* VNa3O3S (R3c): r2SCAN shifted to the HSE06 gap direct optical absorption onset E_onset at 1 μm⁻¹ 4.37 eV, calculated absorption onset energy minus bandgap 0.00 eV, direct optical absorption onset E_onset at 10 μm⁻¹ 4.42 eV, direct contribution to the absorption coefficient at 589 nm 0.00 per μm, ideal solar cell efficiency for a 0.5 μm thick absorber with direct absorption only 0.0 %
* ordered Sn0.5Ge0.5Pb3 (P3m1): MS1 density of electronic states g(E) within roughly 0.2 eV on either side of the Fermi level 0.272 states/eV per atom
* Fm-3m NaCl(110) on Cmce LaOS(201): r2SCAN+rVV10 work of separation 0.648 J m-2, shortest interatomic distance across the interface 2.20 Å, dipole-induced potential shift at the interface -0.0525 eV
* Ta2Al3Si (Fmmm): HSE06 hybrid DFT calculated E_gap 0.00 eV
* V3Fe (P4/mmm): r2SCAN meta-GGA Im ε_inter at ħω = 3 eV 22, Im ε_inter at ħω = 5 eV 10
* Mn3TeO8 (P1): r2SCAN+U and HSE06 (remark: signs depend on the cell's orientation) piezo coefficient d31 2.8 pC/N, piezo coefficient d32 0.9 pC/N, piezo coefficient d33 -1.9 pC/N, piezo coefficient d34 3.5 pC/N, piezo coefficient d35 4.6 pC/N, piezo coefficient d36 -1.5 pC/N
* SrIrGe2 (R-3m): DFT (PBEsol) ΔE_f -0.55 eV per atom
* Lu2O2Te (P-3m1), on the lattice of Lu2O2Se: r2SCAN meta-GGA average nearest-neighbor distance 2.313 Å, avg. NN distance at the Te site (6 neighbors) 2.955 Å
* Rh4BaB4 (P42/n): r2SCAN meta-GGA boron electric field gradient (V_zz) 1.25 ×10²¹ V/m², boron electric field gradient (EFG) asymmetry parameter 0.76, modulus of the boron nuclear quadrupole coupling e²Qq/h 1.22 MHz, highest nuclear quadrupole resonance frequency of boron 0.667 MHz
* ZnCu2GeS2Te2 (Fmm2), at 4 GPa: HSE06 hybrid DFT calculated E_gap 0.61 eV
* MnNiAl (P4/nmm): DFT (PBEsol) ΔE_f -0.36 eV per atom
* YSc2Cu9 (R-3m): r2SCAN meta-GGA N_4d(E_F) of Y in states/(eV·Y atom) 1.03, N_3d(E_F) of Sc in states/(eV·Sc atom) 1.16, N_3d(E_F) of Cu in states/(eV·Cu atom) 0.15
* CrS (chromous sulfide) (P63/mmc), on the lattice of CrSe: r2SCAN meta-GGA frequency of the lowest Γ-point optical mode (negative values denote imaginary frequencies) 82.63 cm⁻¹
* Sn5S2Se2Te (R3m), +0.8% biaxial strain in the (10-10) plane: GW (G₀W₀@r2SCAN) (remark: doubtful) calculated smallest direct gap 0.241 eV
* Nb4Ti3Sr2O18 (P21/c): HSE06 hybrid DFT calculated minimum direct band gap 4.51 eV
* CoZr3 (Cmcm): r2SCAN meta-GGA 4d orbital population per Zr atom (occupied states) 3.1, centre of gravity of the occupied Zr 4d states with respect to the Fermi energy -1.63 eV, 3d orbital population per Co atom (occupied states) 7.8, centre of gravity of the occupied Co 3d states with respect to the Fermi energy -2.18 eV